cinnabar-type mercury(II) telluride, holes / HSE06 + spin-orbit coupling / maximum PF/τ at 300 K: 6.8 ×10¹⁰ W/(m K² s) / maximum PF/τ at 600 K: 18 ×10¹⁰ W/(m K² s) / maximum PF/τ at 900 K: 33 ×10¹⁰ W/(m K² s)
As$_{3}$Ca (P$\bar{1}$), conduction electrons / r²SCAN + spin-orbit coupling (remark: The undoped crystal's own electrons and holes change the coefficient by 10 μV/K or more up to 10¹⁹ per cm³ at 300 K, up to 10²⁰ at 600 K and up to 10²⁰ at 900 K, and the second set's often at heavier doping and lower temperature too. Those values, of which some even have their sign reversed, hang on the overlap, and on giving electrons and holes the same relaxation time. r2SCAN can close a real gap) / (S²σ/τ)_max at T = 900 K subject to abs(S) ≥ 100 μV/K: 40 ×10¹⁰ W/(m K² s)
Ca$_{7}$N$_{9}$NbSi$_{2}$ (P2$_{1}$/m), conduction electrons / r²SCAN + spin-orbit coupling / maximum PF/τ at 300 K: 5.0 ×10¹⁰ W/(m K² s) / maximum PF/τ at 600 K: 12 ×10¹⁰ W/(m K² s) / maximum PF/τ at 900 K: 18 ×10¹⁰ W/(m K² s)
BeTe$_{2}$Zn (Pmn2$_{1}$), holes / HSE06 + spin-orbit coupling / maximum PF/τ at 300 K: 3.6 ×10¹⁰ W/(m K² s) / maximum PF/τ at 600 K: 13 ×10¹⁰ W/(m K² s) / maximum PF/τ at 900 K: 24 ×10¹⁰ W/(m K² s)